CsCdI2Br [C2] by PBE+SOC => cell volume (20 atoms) 811.6 Å³
Hf7SiO16 [P1, No. 1] by r2SCAN+rVV10 => cell volume 532.3 Å³, number of formula units Z 2
ScTa3Os2Pt2 [P4/mmm] by GGA-PBE => cell volume 134.3 Å³, number of formula units Z 1
SnPdSe3 [P21/m, No. 11] by r2SCAN+D3(BJ) => cell volume 229.5 Å³, number of atoms in the cell 10
orthorhombic KO4Cl by GGA-PBE => cell volume 390.0 Å³, number of atoms in the cell 24
CdGe4Te5 [I4/mmm, No. 139] by GGA-PBEsol => cell volume 518.4 Å³, number of formula units Z 2
GaPtY [Pnma, No. 62] by r²SCAN => cell volume (Z = 4) 233.3 Å³, volume per atom 19.44 Å³
NbZrC2 [P4/mmm] by r²SCAN => cell volume (Z = 1) 48.34 Å³